Calculated properties

Compound	Space group	Case	Theory	Result
Ga$_3$Ti$_2$Zr$_3$	P6$_3$/mcm	-	r²SCAN	average interband ε₂ between 800 and 2500 nm 31
RuSeS	Fdd2	-	r²SCAN	m$_e$* along a 0.41 mₑ; electron effective mass along the c axis 0.45 mₑ; conduction-band effective mass along b 3.1 mₑ
PdTe$_2$–single-layer phosphorene interface	-	-	r2SCAN+rVV10	unrelaxed work of adhesion 0.340 J m-2; equilibrium interlayer distance d$_{eq}$ 3.34 Å; work function Φ of the contact 4.80 eV; vacuum level shift on adding the 2D layer -0.0200 eV
pseudowollastonite-type BaGeO3	C2/c	electrons	r2SCAN with spin–orbit coupling	maximum S²σ/τ at 300 K 2.8 ×10¹⁰ W/(m K² s); maximum S²σ/τ at 600 K 7.8 ×10¹⁰ W/(m K² s); maximum S²σ/τ at 900 K 14 ×10¹⁰ W/(m K² s)